Compound & Symmetry & Theory & Linear thermal expansion coefficient α$_a$ at 300 K [10⁻⁶/K] & Axial thermal expansivity (1/b)(db/dT) at 300 K [10⁻⁶/K] & Axial thermal expansivity α$_c$ at 300 K [10⁻⁶/K] \\
\hline
Pd$_2$B & Pnnm, No. 58 & r²SCAN & 14.2 & 9.0 & 5.3 \\